DFT results

HSE06 + SOC run on NASICON-type NTP, electron carriers (remark: The electrons are so heavy that they may hop rather than move in bands, which the calculation assumes) finished: maximum PF/τ at 300 K = 4.2 ×10¹⁰ W/(m K² s), maximum PF/τ at 600 K = 6.2 ×10¹⁰ W/(m K² s), maximum PF/τ at 900 K = 7.0 ×10¹⁰ W/(m K² s)
r2SCAN + SOC run on MgInGaTe4 [I-4], holes finished: maximum PF/τ at 300 K = 6.6 ×10¹⁰ W/(m K² s), maximum PF/τ at 600 K = 19 ×10¹⁰ W/(m K² s), maximum PF/τ at 900 K = 35 ×10¹⁰ W/(m K² s)